Fm-3m Au(100) on Pm-3m CsPbBr3(100)
functional: r2SCAN+rVV10
shortest distance across the interface: 2.82 Å
interface dipole barrier: 0.486 eV

cubic FeCo(110)/cubic C(110) interface
functional: r2SCAN+rVV10
shortest distance across the interface: 2.07 Å

cubic CdS(100)/tetragonal InGaP2(001) [zincblende (100)] interface, lattice match 4
functional: r2SCAN+rVV10
minimum film–substrate interatomic distance: 2.49 Å

α-Al(110)/orthorhombic LaGaO3(100) interface
functional: r2SCAN+rVV10
shortest distance across the interface: 1.76 Å
interface dipole barrier: 0.0536 eV

cubic ScAl3(110)/hexagonal YCuO2(11-20) interface
functional: r2SCAN+rVV10
shortest distance across the interface: 1.99 Å
interface dipole barrier: 1.62 eV

hexagonal Mo2GaC(0001)/monoclinic HfZrO4(001) [ferroelectric hafnia (100)] interface
functional: r2SCAN+rVV10
shortest distance across the interface: 1.98 Å
interface dipole barrier: 0.228 eV

tetragonal TiAl(101)/orthorhombic MgTi2O5(001) interface
functional: r2SCAN+rVV10
shortest distance across the interface: 1.91 Å
interface dipole barrier: 0.275 eV

Pm-3m YMg(110) on F-43m GaP(110)
functional: r2SCAN+rVV10
shortest distance across the interface: 2.72 Å
interface dipole barrier: -0.776 eV

orthorhombic YSi(010)/orthorhombic La3TaO7(001) interface
functional: r2SCAN+rVV10
shortest distance across the interface: 2.15 Å
interface dipole barrier: -0.193 eV

Pm-3m YAg(100) on I41/a ZrGeO4(001)
functional: r2SCAN+rVV10
shortest distance across the interface: 2.32 Å
interface dipole barrier: -0.271 eV

Fm-3m Pd(100) on Im-3 IrAs3(100)
functional: r2SCAN+rVV10
shortest distance across the interface: 2.31 Å
interface dipole barrier: 0.00 eV

P6/mmm ZrB2(10-11) on R-3m BaTiF6(01-12)
functional: r2SCAN+rVV10
shortest distance across the interface: 1.50 Å
interface dipole barrier: -0.0605 eV

hexagonal WC(10-10)/cubic AlSb(100) interface, lattice match 2
functional: r2SCAN+rVV10
shortest distance across the interface: 2.09 Å
interface dipole barrier: 0.151 eV

cubic CoSi(110)/cubic SrO(100) interface
functional: r2SCAN+rVV10
shortest distance across the interface: 1.72 Å
interface dipole barrier: 3.16 eV

hexagonal WC(11-20)/orthorhombic Si2N2O(100) interface
functional: r2SCAN+rVV10
shortest distance across the interface: 2.03 Å
interface dipole barrier: -0.69 eV

cubic CsPbF3(100)/cubic Si(111) interface, lattice match 3
functional: r2SCAN+rVV10
shortest distance across the interface: 1.68 Å

B2 PrMg(111)/cubic ZrO2(111) interface
functional: r2SCAN+rVV10
shortest distance across the interface: 2.00 Å
interface dipole barrier: 0.03 eV

Fm-3m VH2(111) on Fm-3m PoO2(111)
functional: r2SCAN+rVV10
shortest distance across the interface: 2.00 Å

hexagonal LaCu2(10-10)/rhombohedral AlF3(10-14) interface
functional: r2SCAN+rVV10
shortest distance across the interface: 2.04 Å
interface dipole barrier: -2.42 eV

hexagonal Mg(0001)/cubic SiGe(110) interface
functional: r2SCAN+rVV10
shortest distance across the interface: 2.65 Å
interface dipole barrier: -0.891 eV

cubic ScAl3(110)/cubic BN(110) interface
functional: r2SCAN+rVV10
shortest distance across the interface: 2.04 Å
interface dipole barrier: -0.980 eV

Fm-3m Pt(111) on R-3 CaSnO3(0001)
functional: r2SCAN+rVV10
shortest distance across the interface: 2.76 Å
interface dipole barrier: 2.58 eV

orthorhombic Hf3AlN(001)/hexagonal ScAl3C3(0001) interface
functional: r2SCAN+rVV10
shortest distance across the interface: 2.31 Å
interface dipole barrier: 2.02 eV

Fm-3m BaF2(111) on P43212 SiO2(100)
functional: r2SCAN+rVV10
shortest distance across the interface: 1.61 Å

P-6m2 WN(10-10) on I23 Bi12SiO20(110)
functional: r2SCAN+rVV10
shortest distance across the interface: 2.78 Å
interface dipole barrier: 0.28 eV

rhombohedral NaErS2(10-14)/SiO2(001) (P4_12_12) interface
functional: r2SCAN+rVV10
shortest distance across the interface: 2.08 Å

cubic Mo3Ga(110)/orthorhombic PbZrO3(100) interface
functional: r2SCAN+rVV10
shortest distance across the interface: 1.95 Å
interface dipole barrier: 0.97 eV

cubic MgAl2O4(100)/tetragonal CaHI(001) interface
functional: r2SCAN+rVV10
shortest distance across the interface: 2.54 Å

tetragonal HfO2(001)/kesterite Cu2ZnSnS4(001) interface, lattice match 2
functional: r2SCAN+rVV10
shortest distance across the interface: 2.04 Å

chalcopyrite MgGeP2(001)/tetragonal AlInP2(001) [zincblende (100)] interface, lattice match 2
functional: r2SCAN+rVV10
minimum film–substrate interatomic distance: 2.34 Å

hexagonal AuSn(10-11)/zircon-type TbAsO4(100) interface
functional: r2SCAN+rVV10
shortest distance across the interface: 2.29 Å

CsCl-type PrHg(110)/spinel Ag2MoO4(110) interface
functional: r2SCAN+rVV10
shortest distance across the interface: 2.34 Å
interface dipole barrier: -1.25 eV